With PW91, we obtain for B1 gallium(III) phosphide a cell volume of 138.9 Å³ and a number of formula units Z of 4. Calculations on InAl2As2P [P3m1] with GGA-PBEsol yield a cell volume (Z = 1) of 142.0 Å³ and a volume per atom of 23.66 Å³. With r²SCAN, we obtain for Cs2PtP2 [Cmcm] a cell volume of 646.7 Å³ and a number of atoms in the cell of 20. With optB88-vdW, we obtain for quartz-type germanium oxide a cell volume (Z = 3) of 122.3 Å³.